Calculated properties

CrPaCl6 (C2/m)
functional: r2SCAN+U+rVV10
effective density of valence states at 300 K: 2.5e+21 per cm³
distance to the next valence band of its spin: 0.76 eV
distance to the valence top of the other spin: 2.92 eV

YNi3Co4O12 (Im-3)
functional: r2SCAN+U
effective density of valence states at 300 K: 4.7e+20 per cm³
distance to the next valence band of its spin: 0.00 eV
distance to the valence top of the other spin: 0.01 eV

AmGe(PO4)2 (C2/m)
functional: r²SCAN
effective density of valence states at 300 K: 2.7e+21 per cm³
distance to the next valence band of its spin: 0.00 eV

Rb2AgNp3S8 (P1)
functional: r2SCAN+rVV10
effective density of valence states at 300 K: 7.1e+19 per cm³
distance to the next valence band of its spin: 0.08 eV
distance to the valence top of the other spin: 0.24 eV